| Compound | Symmetry | Functional | Remark | Result |
|---|---|---|---|---|
| Ti2NbSn | P42/mmc | PET-OMat-S (machine-learned potential) | - | unit cell volume 147.1 Å³; number of formula units Z 2 |
| MgMoCu2 | P4/mmm | LDA | - | unit cell volume (Z = 1) 53.68 Å³ |
| CsHBr2 | R-3m | r²SCAN | - | volume of the conventional unit cell (hexagonal axes) 418.0 Å³; number of atoms in the cell 12; volume per atom 34.83 Å³ |
| cubic Laves phase GdIr2 | - | revPBE | - | cell volume V (Z = 8) 445.9 Å³; volume per atom 18.58 Å³ |
| ordered TiSi0.5Ge0.5O4 | Imm2 | r²SCAN | - | volume of the unit cell 228.1 Å³; number of atoms in the cell 24 |
| NiAgIr6 | P4/mmm | HSE12s | doubtful: the run may have ended in a false, metastable or unconverged electronic or spin state | volume of the unit cell 113.0 Å³; number of atoms in the cell 8; volume per atom 14.12 Å³ |
| RuCo2PtAl4 | P4/mmm | HSE06 | - | unit-cell volume (Z = 1) 100.0 Å³ |
| Cd2ZnSe3 | Imm2 | PBEsol | - | cell volume (Z = 2) 312.6 Å³ |
| SnSi2 | I-4m2 | PET-OMAD-S (machine-learned potential) | - | volume of the unit cell (Z = 4) 292.5 Å³; volume per atom 24.37 Å³ |
| L10 NiPt | P4/mmm | PBEsol | - | cell volume 25.69 Å³; number of formula units Z 1; volume per atom 12.85 Å³ |
| HfW2Mo3N6 | P-3m1 | PBEsol | - | cell volume 121.5 Å³; number of formula units Z 1; volume per atom 10.13 Å³ |
| Ta2RhNiCu2Al2 | P-4m2 | r²SCAN | - | volume of the conventional unit cell (8 atoms) 111.4 Å³ |
| ScPd2Cu | Fmmm | PBEsol | - | unit cell volume (16 atoms) 237.7 Å³ |
| LiPbBiF8 | I-4 | r²SCAN | - | cell volume 299.0 Å³; number of atoms in the cell 22 |
| Hf2N | I41/amd | SevenNet-0 (machine-learned potential) | - | volume of the unit cell (Z = 4) 191.3 Å³ |
| Pb4SeTe3 | P4/mmm | LDA | - | conventional cell volume 248.7 Å³; number of formula units Z 1 |
| Ni2Si | Fm-3m | PBE | - | cell volume V 150.5 Å³; number of atoms in the cell 12; volume per atom 12.54 Å³ |
| CaLaYCu6 | P6/mmm | PET-OMat-S (machine-learned potential) | - | unit cell volume (Z = 2) 352.2 Å³ |
| CuHg2GaTe3S | Cm | HSE06 | - | volume of the unit cell (Z = 2) 461.2 Å³; volume per atom 28.83 Å³ |
| Rh4Ir4Pt | I4/mmm | r²SCAN | - | volume of the conventional unit cell (Z = 2) 253.6 Å³ |
| Ta3Ag2 | Fmmm | SevenNet-l3i5 (machine-learned potential) | - | conventional cell volume 364.4 Å³; number of atoms in the cell 20 |
| CaB2S4 | Cc | r²SCAN | - | unit cell volume 533.4 Å³; number of atoms in the cell 28; volume per atom 19.05 Å³ |
| CdHg4ZnS6 | Cm | Stillinger-Weber (force field) | - | unit cell volume (Z = 2) 579.5 Å³ |
| ZrRhPtPd | Pmmm | mBEEF | - | volume of the conventional unit cell (4 atoms) 61.73 Å³ |